DFT results

According to PET-OMAD-S (machine-learned potential), SrPdSb [P-6m2] (+1% uniaxial strain along [1-100]) has a minimum optical phonon frequency ω_min at the Γ point (imaginary modes negative) of 72.92 cm^-1. At the r2SCAN+rVV10 level, HgIn4P4S [R3m, #160] (calculated at 600 K) shows a lattice contribution to the thermal conductivity along a within one grain of size 100 nm of 2.3 W/mK, an intragranular κ_lat along the b axis (grain size 100 nm) of 2.3 W/mK and a κ_L ∥ c (within one 100 nm grain) of 0.56 W/mK. At the hybrid DFT (HSE06) level, Ba2LuWO6 [R-3m] shows a max abs(m) in W atomic spheres of 0.42 Bohr magnetons. According to N12, K2SiCl6 [Fm-3m, #225] has an average volume per atom of 25.5 Å³/atom. According to r2SCAN+rVV10, Fm-3m Al(111) on Cmcm Nb2B3(010), fit 2 has a work of separation of 3.49 J/m^2, a shortest nearest-neighbour distance across the interface of 2.51 angstrom and a ΔΦ (film relative to the substrate) of -0.0542 eV. According to r2SCAN shifted to the HSE06 gap, Ag2RuF6 [C2/m, #12] has a theoretical absorption onset relative to the band gap of 0.10 eV, an E_onset (direct absorption, α = 10/μm) of 3.42 eV, an α_direct at λ = 589 nm of 0.00 per μm and an ideal solar conversion efficiency of a 0.5 micron thick PV cell without phonon-assisted absorption of 6.4 %. At the DFT (PBEsol) level, LiBeAs [P63/mmc, #194] shows a bulk modulus of 51 GPa. According to DFT (r2SCAN), Ba2ScTeO6 [Fm-3m] has a mean Bader atomic volume of barium of 22.1 Å^3, a mean Bader atomic volume of scandium of 8.3 Å^3, a mean Bader atomic volume of tellurium of 10.8 Å^3 and a mean Bader atomic volume of oxygen of 13.5 Å^3. According to hybrid DFT (HSE06), NbTe2 (niobium ditelluride) [R-3m, #166] has a max abs(m) in Nb atomic spheres of 0.70 Bohr magnetons. According to hybrid DFT (HSE06), Li2TlMnCl8 [P-1] has a max abs(m) in Mn atomic spheres of 3.77 Bohr magnetons. According to r2SCAN+rVV10, RuPdSb6 [C2/m, #12] has a heat of formation of -0.28 eV per atom. According to r2SCAN+rVV10, AgPtCl6 [C2/c] has a minimum Pt–Cl interatomic distance of 2.31 angstrom and a minimum Ag–Cl interatomic distance of 2.47 angstrom. According to DFT (r2SCAN), Mo3Se2S2 [C2/m, #12] has a mass per unit volume of 6.848 g/cc, an average nearest-neighbor distance of 2.425 angstrom, a lattice parameter a of 13.51 angstrom, a unit cell dimension b of 3.277 angstrom, a lattice parameter c of 6.223 angstrom and a β (conventional cell) of 116.1 deg. At the r2SCAN+rVV10 level, CaAg2PuCl8 [P2/m, #10] shows a minimum Pu–Cl interatomic distance of 2.61 angstrom, a minimum Ag–Cl interatomic distance of 2.62 angstrom and a minimum Ca–Cl interatomic distance of 2.64 angstrom. According to r2SCAN+rVV10, Cs2MnS2 [Ibam, #72] has an average net Bader charge per Cs atom of 0.77 e, an average net Bader charge per Mn atom of 1.13 e and an average net Bader charge per S atom of -1.34 e. At the r2SCAN+U level, Y2NiRhO6 [C2/m] shows a minimum Ni–O interatomic distance of 1.99 angstrom, a minimum Rh–O interatomic distance of 1.99 angstrom and a minimum Y–O interatomic distance of 2.22 angstrom.